DFT results

PET-MAD-S 1.6 (machine-learned potential) predicts that Hf2VCN2 (P3m1) has a cell volume (6 atoms) of 65.55 Å³.
r²SCAN gives rock-salt LaAs (Fm-3m) a cell volume (Z = 4) of 238.2 Å³.